Calculated properties

crystal  space group  system  functional  surface ionization energy [eV]
MgZn7Se8 (magnesium zinc selenide)  F-43m  (100) surface plane, a half layer of Zn termination above 4 Se, from the bulk band edges  HSE06  6.07